Crystal, Space group, Case, Functional, Remark, Result
Y6RuBi2, P-62m, -, r²SCAN+rVV10, -, energy above the convex hull 7 meV per atom; crystal binding energy relative to isolated atoms 4.86 eV per atom; DOS(EF) 0.60 per eV per atom; unrenormalized Sommerfeld coefficient γ0 12.69 mJ/(mol K²); crystallographic density Dx 6.94 g/cc; E_form (SOC) -0.638 eV per atom
Pd7Sn, Fm-3m, -, DFT (r2SCAN), -, energy above the convex hull 10 meV per atom; crystal binding energy relative to isolated atoms 4.26 eV per atom; DOS(EF) 1.02 per eV per atom; unrenormalized Sommerfeld coefficient γ0 19.20 mJ/(mol K²); crystallographic density Dx 11.6 g/cc; E_form (SOC) -0.261 eV per atom
Ta2N, P-31m, -, DFT (r2SCAN), -, heat capacity per unit mass at 300 K 0.166 J/g·K; electronic part of the specific heat 0.6 J/(mol K)
mu-Ta₆Fe₇(101̄1) slab, -, 4.1 Å film, PBEsol+DMFT, -, electronic specific heat coefficient 225.8 mJ/(mol K²)
Na-Sr-Rh compound Na₂Sr₆Rh, "Fm3̄m, #225", -, DFT (r2SCAN), -, energy above the convex hull 10 meV per atom; crystal binding energy relative to isolated atoms 2.15 eV per atom; DOS(EF) 0.62 per eV per atom; unrenormalized Sommerfeld coefficient γ0 13.23 mJ/(mol K²); crystallographic density Dx 2.63 g/cc
Nb₄AuB₂S, "P6̄m2, #187", -, DFT (r2SCAN), -, energy above the convex hull 65 meV per atom; crystal binding energy relative to isolated atoms 6.26 eV per atom; DOS(EF) 0.47 per eV per atom; unrenormalized Sommerfeld coefficient γ0 8.80 mJ/(mol K²); crystallographic density Dx 8.69 g/cc; E_form (SOC) -0.709 eV per atom
Sr-Au-Sn compound SrAu₂Sn₂, "P4/nmm, #129", -, DFT (r2SCAN), -, energy above the convex hull 0.0 meV per atom; crystal binding energy relative to isolated atoms 3.62 eV per atom; DOS(EF) 0.36 per eV per atom; unrenormalized Sommerfeld coefficient γ0 4.25 mJ/(mol K²); crystallographic density Dx 9.48 g/cc; E_form (SOC) -0.595 eV per atom
Ni₂SSe₂, "R3̄m, #166", at 3 GPa, PBEsol+DMFT, -, electronic specific heat coefficient 8.415 mJ/(mol K²)
Mg₃O₂S, "Immm, #71", -, "PET-MAD, harmonic, on a structure that the potential relaxed and DFT didn't", -, "upper-to-lower edge frequency ratio of the lowest phonon band gap (machine-learning potential, 1 if no gap) 1; zero-point energy from a machine-learned potential 63.2 meV per atom; vibrational entropy at 298 K by a learned potential 106.8 J/(mol K)"
Co-Ni-Cu compound CoNiCu, "P3m1, #156", -, PBEsol+DMFT, -, electronic specific heat coefficient 49.26 mJ/(mol K²)
Sr₂SnTeSe₅, "Cmc2₁, #36", -, r²SCAN+rVV10, -, energy above the convex hull 119 meV per atom; crystal binding energy relative to isolated atoms 3.72 eV per atom; DOS(EF) 0.11 per eV per atom; unrenormalized Sommerfeld coefficient γ0 2.43 mJ/(mol K²); crystallographic density Dx 5.19 g/cc; E_form (SOC) -1.119 eV per atom
Y2ScN3, P-3m1, -, "a learned potential, harmonic, on a structure that the potential relaxed and DFT didn't", -, "upper-to-lower edge frequency ratio of the lowest phonon band gap (machine-learning potential, 1 if no gap) 1; zero-point energy from a machine-learned potential 61.0 meV per atom; vibrational entropy at 298 K by a learned potential 112.8 J/(mol K)"
magnesium platinum gold antimonide Mg₂PtAuSb₂, "P4̄m2, #115", -, PET-OMAD-S (machine-learned potential), -, direction-averaged CLTE at 300 K 11.83 ppm/K; heat-capacity-weighted average of the mode Grüneisen parameters at 300 K 1.565; constant-pressure heat capacity (Cp) at 300 K 145.14 J/(mol K); entropy S at T = 298.15 K 224.94 J/(mol K)
Ba₂Ag(BO₃)₂, "C2/m, #12", -, DFT (r2SCAN), -, isochoric molar heat capacity at 50 K 52 J/(mol K); isochoric molar heat capacity at 100 K 108 J/(mol K); isochoric molar heat capacity at 200 K 164 J/(mol K); isochoric molar heat capacity at 298 K 195 J/(mol K); isochoric molar heat capacity at 600 K 241 J/(mol K); isochoric molar heat capacity at 1000 K 261 J/(mol K)
glassy Si₀.₆₅Al₀.₂₁B₀.₁₄O₁.₈₂, -, -, r²SCAN+rVV10, a learned potential made the glass; the cells have voids, vibrational contribution to the entropy at 300 K 1.67 k_B per atom; zero-point energy 105 meV per atom
Ta-V compound Ta₄V₃, "P6/mmm, #191", -, PBEsol+DMFT, -, electronic specific heat coefficient 21.294 mJ/(mol K²)